Simulation summary

formula	space group	method	result
InGa2Se4	P-42m, #111	r2SCAN+rVV10	mean Bader charge on indium atoms 1.00 e; mean Bader charge on gallium atoms 0.96 e; mean Bader charge on selenium atoms -0.73 e
YCuP	P-6m2, #187	r2SCAN meta-GGA	mean Bader charge on yttrium atoms 1.73 e; mean Bader charge on copper atoms -0.42 e; mean Bader charge on phosphorus atoms -1.32 e
Li2MnTiSe4	P2/m	r2SCAN meta-GGA	mean Bader charge on lithium atoms 0.90 e; mean Bader charge on manganese atoms 1.20 e; mean Bader charge on titanium atoms 1.74 e; mean Bader charge on selenium atoms -1.19 e
Sr(AsF6)F	P-1, #2	r2SCAN meta-GGA	mean Bader charge on strontium atoms 1.76 e; mean Bader charge on arsenic atoms 3.29 e; mean Bader charge on fluorine atoms -0.72 e
CoTaO4	C2/m	r2SCAN+U	mean Bader charge on cobalt atoms 1.59 e; mean Bader charge on tantalum atoms 2.98 e; mean Bader charge on oxygen atoms -1.14 e
PbMn2F8	I-42m	r2SCAN+U	mean Bader charge on lead atoms 1.71 e; mean Bader charge on manganese atoms 2.05 e; mean Bader charge on fluorine atoms -0.73 e
HgGa2Br8	C2/m, #12	r2SCAN+rVV10	mean Bader charge on mercury atoms 0.78 e; mean Bader charge on gallium atoms 1.40 e; mean Bader charge on bromine atoms -0.45 e
BaNiUS3	Cmcm, #63	r2SCAN meta-GGA	mean Bader charge on barium atoms 1.45 e; mean Bader charge on nickel atoms 0.24 e; mean Bader charge on uranium atoms 1.96 e; mean Bader charge on sulfur atoms -1.22 e
ScCo3Ru3P4	P-6m2, #187	r2SCAN meta-GGA	mean Bader charge on scandium atoms 1.67 e; mean Bader charge on cobalt atoms 0.11 e; mean Bader charge on ruthenium atoms 0.03 e; mean Bader charge on phosphorus atoms -0.52 e
Ni4Rh3Ir	C2/m, #12	r2SCAN meta-GGA	mean Bader charge on nickel atoms 0.23 e; mean Bader charge on rhodium atoms -0.17 e; mean Bader charge on iridium atoms -0.40 e
NiPd3As2	Ibam, #72	r2SCAN meta-GGA	mean Bader charge on nickel atoms 0.15 e; mean Bader charge on palladium atoms -0.04 e; mean Bader charge on arsenic atoms -0.01 e
Ca2ScAg3	P4/mmm, #123	r2SCAN meta-GGA	mean Bader charge on calcium atoms 1.33 e; mean Bader charge on scandium atoms 1.54 e; mean Bader charge on silver atoms -1.40 e
Ce5NdN6	C2/m	r2SCAN meta-GGA	mean Bader charge on cerium atoms 1.78 e; mean Bader charge on neodymium atoms 1.72 e; mean Bader charge on nitrogen atoms -1.77 e
ZrNi15In4	P4/mmm	r2SCAN meta-GGA	mean Bader charge on zirconium atoms 1.57 e; mean Bader charge on nickel atoms -0.25 e; mean Bader charge on indium atoms 0.54 e
RbTaB2O6	Pmn2_1, #31	r2SCAN meta-GGA	mean Bader charge on rubidium atoms 0.91 e; mean Bader charge on tantalum atoms 3.10 e; mean Bader charge on boron atoms 2.43 e; mean Bader charge on oxygen atoms -1.48 e
BaMgPdAg	R3m, #160	r2SCAN meta-GGA	mean Bader charge on barium atoms 1.22 e; mean Bader charge on magnesium atoms 1.39 e; mean Bader charge on palladium atoms -1.56 e; mean Bader charge on silver atoms -1.05 e